Crystal, Space group, measured, Theory, E_form [eV atom⁻¹]
tetragonal NbVW2, P4/mmm, -, HSE06, -0.03
Ba4SrNb3O12, Im-3m, -, r2SCAN, -3.10
D03 Mn3Si, -, "formation enthalpy = -110.5 kJ/mol (cubic, 298 K)", PBEsol, -0.33
KLaAg6Sc3SbO12, P312, -, r2SCAN, -2.00